Calculated properties

PdNi₃Ge₂Si₂ (Pm) by DFT (PBE) => unit-cell volume 109.9 Å³, number of formula units Z 1, volume per atom 13.74 Å³
Na₂TeI₆ (P-31m) by DFT-LDA => unit cell volume (9 atoms) 324.4 Å³
TiWO₅ (Pmn2₁) by DFT (PBEsol) => conventional cell volume 183.4 Å³, number of atoms in the cell 14
TiPtSi (Pnma) by DFT (PBEsol) => unit-cell volume (12 atoms) 174.5 Å³
Sr₂PdPtSn₆ (Amm2) by HSE06 hybrid DFT => volume of the conventional unit cell (Z = 2) 523.8 Å³
Sr2CoNiO5 (P4/mmm) by WC => volume of the conventional unit cell (9 atoms) 107.1 Å³, volume per atom 11.90 Å³
Hg4Mg3Se2Te5 (R3m) by revPBE0 => volume of the unit cell (hexagonal axes, Z = 3) 1401 Å³
U₂TiC₂ (C2/m) by r2SCAN meta-GGA => unit cell volume (20 atoms) 276.4 Å³